r2SCAN run on Au4InSnSb2 in I4/mmm finished: DOS(EF) = 0.40 per eV per atom
r2SCAN+rVV10 run on BiPt₂BaSb in P2₁/m finished: DOS(EF) = 0.53 per eV per atom
r2SCAN run on Au₂Cu₃Pd₃ in Pmmm finished: DOS(EF) = 0.36 per eV per atom
r2SCAN run on Mg₉Y₂Ca in R3̄m finished: DOS(EF) = 0.72 per eV per atom
r2SCAN run on Ga₁₂AgMg₃ in P4/mmm finished: DOS(EF) = 0.32 per eV per atom
r2SCAN run on RhNiSrAs₂ in I4̄m2 finished: DOS(EF) = 0.74 per eV per atom
r2SCAN run on AuMnSb₂ in Pm finished: DOS(EF) = 0.43 per eV per atom
r2SCAN run on Pd₄RhCa₅ in P4/mmm finished: DOS(EF) = 0.34 per eV per atom
r2SCAN run on AlCuPdHf in F4̄3m finished: DOS(EF) = 0.36 per eV per atom
r2SCAN run on BiPt₃SbSe₂ in C2/m finished: DOS(EF) = 0.28 per eV per atom
r2SCAN run on LaCoPdGe2 in I-4m2 finished: DOS(EF) = 0.39 per eV per atom
r2SCAN run on Al₂Ru₂Sc in P4/mbm finished: DOS(EF) = 0.39 per eV per atom
r2SCAN run on GaAuPd₂ in P4/mmm finished: DOS(EF) = 0.30 per eV per atom
r2SCAN run on ZnCu₄Ni₃ in C2/m finished: DOS(EF) = 0.55 per eV per atom
r2SCAN run on Zn₂MgY₂ in Cmmm finished: DOS(EF) = 0.91 per eV per atom
r2SCAN run on Cd₂AgMg in Pmmn finished: DOS(EF) = 0.26 per eV per atom
r2SCAN run on Cu₂Sc₇Se₂ in Imm2 finished: DOS(EF) = 0.70 per eV per atom
r2SCAN run on SnGa₂Ta₅ in Fmmm finished: DOS(EF) = 0.61 per eV per atom
r2SCAN+rVV10 run on W₂NbSe₄S₂ in R3m finished: DOS(EF) = 0.29 per eV per atom
r2SCAN run on ordered Zr₀.₅Ti₁.₅Rh in P4mm finished: DOS(EF) = 0.51 per eV per atom
r2SCAN run on Fe₃MnP₂ in Pmc2₁ finished: DOS(EF) = 0.55 per eV per atom
r2SCAN+rVV10 run on VCe₃Tl₃Se₈ in R3̄m finished: DOS(EF) = 0.94 per eV per atom
r2SCAN run on ordered Ta₀.₂₅Nb₀.₇₅Mn₂ in P1 finished: DOS(EF) = 0.79 per eV per atom
r2SCAN run on AgK₃ in Fm3̄m finished: DOS(EF) = 0.41 per eV per atom